Computed values

| Formula | Space group | Method | Field gradient Vzz (Ca) [×10²¹ V/m²] | Field gradient's asymmetry (Ca) | Quadrupole coupling size (Ca) [MHz] | Highest NQR line (Ca) [MHz] | Field gradient Vzz (Pd) [×10²¹ V/m²] | Field gradient's asymmetry (Pd) |
|---|---|---|---|---|---|---|---|---|
| calcium palladium gold silicide (CaPdAuSi$_2$) | I$\bar{4}$m2, No. 119 | r2SCAN meta-GGA | -0.10 | 0.00 | 0.103 | 0.022 | 1.17 | 0.00 |